Computed values

* Mg1 Se1 Te1 Zn1 (No. 9): r2SCAN unit cell volume 441.1 Å³, number of formula units Z 4
* Eu2BiSb2 (Immm): PBEsol conventional cell volume (Z = 2) 296.9 Å³, volume per atom 29.69 Å³
* GdTi2Os4B (P2/m): r2SCAN unit cell volume 236.5 Å³, number of formula units Z 2, volume per atom 14.78 Å³
* Ge1 Pt1 Zr1 (No. 216): SevenNet-l3i5 (machine-learned potential) unit cell volume (12 atoms) 239.5 Å³, volume per atom 19.96 Å³